Calculated properties

Formula, Symmetry, Theory, Result
Br7Nb3S, "P3m1, no. 156", r²SCAN+rVV10, avg. on-site spring constant k of Nb 274 N/m; avg. on-site spring constant k of S 216 N/m; avg. on-site spring constant k of Br 101 N/m
Ge3F8, P21/c, r²SCAN+rVV10, avg. on-site spring constant k of Ge 294 N/m; avg. on-site spring constant k of F 134 N/m
Ba3SSe2, "C2/c, no. 15", r²SCAN+rVV10, avg. on-site spring constant k of Ba 70 N/m; avg. on-site spring constant k of Se 62 N/m; avg. on-site spring constant k of S 55 N/m
Al3NdNi2, "P6/mmm, no. 191", r2SCAN, avg. on-site spring constant k of Nd 121 N/m; avg. on-site spring constant k of Ni 80 N/m; avg. on-site spring constant k of Al 129 N/m
farringtonite (Mg3O8P2), -, r2SCAN, avg. on-site spring constant k of Mg 184 N/m; avg. on-site spring constant k of P 1059 N/m; avg. on-site spring constant k of O 362 N/m
CaLa2O6Zr, "R3, no. 146", r2SCAN, avg. on-site spring constant k of Ca 167 N/m; avg. on-site spring constant k of La 185 N/m; avg. on-site spring constant k of Zr 359 N/m; avg. on-site spring constant k of O 147 N/m
orthorhombic CuS, Cmcm, r2SCAN, avg. on-site spring constant k of Cu 84 N/m; avg. on-site spring constant k of S 163 N/m
Bi4CaO13Si3, "P6_3, no. 173", r2SCAN, avg. on-site spring constant k of Ca 118 N/m; avg. on-site spring constant k of Bi 184 N/m; avg. on-site spring constant k of Si 714 N/m; avg. on-site spring constant k of O 246 N/m